Calculated properties

* Pt(111)/Ni(110) stack, lattice match 3: r2SCAN+rVV10 work of separation 4.46 J/m², shortest nearest-neighbour distance across the interface 2.44 Å, ΔΦ (Pt relative to Ni) 1.50 eV